Ta$_2$NbC$_2$ (space group C2/c) by r²SCAN -> colour CIELAB (L*) 77, colour CIELAB (a*) 0.00, colour CIELAB (b*) 2, colour CIELAB (C*) 2
Tl$_2$ZnGeTe$_4$ (space group I$\bar{4}$2m) by r2SCAN+rVV10 shifted to the HSE06 gap -> calculated onset above band gap 0.48 eV, onset of direct absorption at 10 per μm 1.75 eV, direct absorption at 589 nm 20 per μm, efficiency of an ideal solar cell 0.5 μm thick by direct absorption 15.5 %
Sc$_9$Hf$_{11}$C$_4$N$_{16}$ (space group C2/m) by r²SCAN -> shear modulus 192 GPa, Young's modulus 458 GPa
Ge$_2$As$_2$Te$_5$ (space group P$\bar{3}$m1) by HLE16 -> calculated band gap 0.5 eV
YIrBi (space group P$\bar{6}$2m) by HSE -> density of states within about 0.2 eV of the Fermi level 0.377 states/eV per atom
CuP$_4$S$_3$Br (space group Cmce) by r2SCAN+rVV10 -> mean electron effective mass 1.60 m_e
SmAgAs$_2$(100) (space group P4/nmm), terminated by SmAgAs$_2$ over SmAgAs$_2$ by r²SCAN -> work function 4.0 eV
Mg$_3$MoN$_4$ (space group Pmn2$_1$), Al substitutional on Mg, 4b position, fractional coordinates 0.25, 0.33, 0.5 by r2SCAN with HSE06 band edges (remark: further charges may be stable) -> zero phonon line (hole capture at charge 0) 3.31 eV, relaxation energy (hole capture at charge 0) 0.63 eV, mean phonon energy (hole capture at charge 0) 88 meV, lower bound on the Huang Rhys factor (hole capture at charge 0) 7.1, classical barrier to nonradiative capture (hole capture at charge 0) 2.88 eV, emission peak if radiative (hole capture at charge 0) 2.69 eV
Mg$_2$SeS(11$\bar{2}$0) (space group P3m1), terminated by Mg$_2$SeS over Mg$_2$SeS, from the bulk band edges by r²SCAN -> surface ionization energy 6.6 eV
MgMnV(PO4)2F2 (space group P1) by r2SCAN+U -> mean Bader basin volume (Mg) 5.1 Å³, mean Bader basin volume (Mn) 9.7 Å³, mean Bader basin volume (V) 6.9 Å³, mean Bader basin volume (P) 2.8 Å³, mean Bader basin volume (O) 15.6 Å³, mean Bader basin volume (F) 14.3 Å³
hafnon (HfSiO$_4$), N substitutional on O by r2SCAN with HSE06 band edges -> transition level above valence band (+1/0) 1.12 eV, transition level below conduction band (+1/0) 6.12 eV
K$_2$Co(C$_2$O$_4$)$_2$·6H$_2$O (space group P2$_1$/c) by r2SCAN+U+rVV10 -> energy above hull 39 meV/atom, density 2.13 g/cm³
MgLa$_2$Y (space group P4mm), -0.8% equibiaxial strain in (001) by r²SCAN -> lowest optical phonon at the zone centre (negative if imaginary) 63.20 cm⁻¹
Ag2MgSnSe4 (space group I-4), electrons by HSE06 + spin-orbit coupling -> Seebeck coefficient at 600 K (doping 1e+18 per cm³) -342 μV/K, Seebeck coefficient at 600 K (doping 1e+19 per cm³) -162 μV/K, Seebeck coefficient at 600 K (doping 1e+20 per cm³) -53 μV/K
GeAt2 (space group P-3m1) by r2SCAN+rVV10 -> nearest neighbours (Ge–At) 3.08 Å
Sr$_2$SbAs$_5$ (space group Cm) by SevenNet-l3i5 (machine-learned potential) -> shear modulus (Hill average) 9.50 GPa, Young's modulus (Hill average) 25.88 GPa, highest zone-centre vibration of the computed cell 213.9 cm⁻¹, energy of mixing from SrSb3 and SrAs3 in the C2/m structure 9.797 meV/atom, Poisson's ratio (Hill average) 0.362, longitudinal speed of sound in a polycrystal 2.954 km/s